Compound, Symmetry, Functional, Net magnetic moment [μB per formula unit]
L12 MgAl3, -, r2SCAN meta-GGA, 0.00
K3Mn2SbO6, C2/m, r2SCAN meta-GGA, 0.00